{"compound": "rhombohedral CaSn₂", "space_group": "R-3m", "method": "r²SCAN", "cell volume V (hexagonal axes, 18 atoms) [Å³]": 555.3, "volume per atom [Å³]": 30.85}
{"compound": "TaAu2", "space_group": "P6/mmm", "method": "r²SCAN", "cell volume V (Z = 1) [Å³]": 51.30, "volume per atom [Å³]": 17.10}
{"compound": "trigonal W₃MoN₄", "space_group": "P3m1", "method": "GGA-PBEsol", "cell volume V [Å³]": 92.26, "number of formula units Z": 1}
{"compound": "hexagonal CoBN₂", "space_group": "P-6m2", "method": "rVV10", "cell volume V [Å³]": 45.25, "number of atoms in the cell": 4}
{"compound": "tetragonal CeCu₂Si₂", "space_group": "I4/mmm", "method": "MS1", "cell volume V [Å³]": 158.2, "number of formula units Z": 2, "volume per atom [Å³]": 15.82}
{"compound": "tetragonal LuMoO₄", "space_group": "I4₁/amd", "method": "GGA-PBEsol", "cell volume V [Å³]": 325.5, "number of atoms in the cell": 24}
{"compound": "tetragonal Cs₂NbCl₄F₂", "space_group": "I4/mmm", "method": "r2SCAN+rVV10", "cell volume V [Å³]": 510.8, "number of formula units Z": 2}
{"compound": "tetragonal Cu₂SnGaP₄", "space_group": "I-4", "method": "MACE-MPA-0 (machine-learned potential)", "cell volume V (16 atoms) [Å³]": 331.0}